Calculated properties

[DFT-PBEsol] Cs2BaMg2S4 (C2/m) (remark: doubtful): hole eff. mass (directional harmonic avg.) = 1.263 m_e
[vdW-DF3-opt2] GaAl6Sb7 (R3m): hole eff. mass (directional harmonic avg.) = 0.139 m_e
[DFT-PBEsol] orthorhombic lead zinc telluride (PbZn2Te3) (Imm2): hole eff. mass (directional harmonic avg.) = 0.349 m_e
[DFT-PBEsol] tetragonal silver indium aluminum selenide (Ag3InAl2Se6) (I-4): hole eff. mass (directional harmonic avg.) = 0.250 m_e
[hybrid DFT (HSE06)] CsHS3 (P21) (remark: doubtful): hole eff. mass (directional harmonic avg.) = 2.513 m_e
[MGGAC] tetragonal cesium cadmium arsenide (CsCdAs) (P4/nmm): hole eff. mass (directional harmonic avg.) = 0.516 m_e
[DFT (r2SCAN)] Sn2Ta2O7 (C2/m), +2% biaxial strain in the (001) plane: hole eff. mass (directional harmonic avg.) = 0.957 m_e, E_strained − E_unstrained = 4.715 meV per atom, average in-plane stress (tensile positive) = 2.830 GPa
[DFT-PBEsol] monoclinic Al4 As3 Cd1 Sb1 Se1 (Pm): hole eff. mass (directional harmonic avg.) = 0.267 m_e
[DFT (r2SCAN)] orthorhombic scandium oxide (Sc2O3) (Pbcn) (remark: doubtful): hole eff. mass (directional harmonic avg.) = 1.389 m_e
[r2SCAN+D3(BJ)-ATM] monoclinic Cu2SiS3 (Cc), +3% biaxial strain in the (001) plane: hole eff. mass (directional harmonic avg.) = 1.038 m_e, E_strained − E_unstrained = 16.79 meV per atom, average in-plane stress (tensile positive) = 5.002 GPa
[DFT (r2SCAN)] hexagonal silver gold aluminum oxide (AgAuAl2O4) (P-6m2), 1 + 1 superlattice: hole eff. mass (directional harmonic avg.) = 0.482 m_e, frequency of the highest optical mode at Γ in the computed cell = 801.1 1/cm
[DFT-PBEsol] HgZn2Te3 (Cc): hole eff. mass (directional harmonic avg.) = 0.110 m_e
[r2SCAN-L] monoclinic ordered Sr0.5Ca0.5PbTe0.5Se1.5 (Pm): hole eff. mass (directional harmonic avg.) = 0.363 m_e
[MS1] trigonal zirconium molybdenum selenide (ZrMo2Se8) (P-3m1): hole eff. mass (directional harmonic avg.) = 0.502 m_e
[DFT-PBEsol] rhombohedral Ca1 I1 Li1 Te1 (R3m) (remark: doubtful: two programs disagree under PBEsol): hole eff. mass (directional harmonic avg.) = 4.276 m_e
[rVV10] monoclinic Ga3 In3 S1 Se5 (Cm) (remark: doubtful: the gap is so narrow that the bands may be inverted): hole eff. mass (directional harmonic avg.) = 0.147 m_e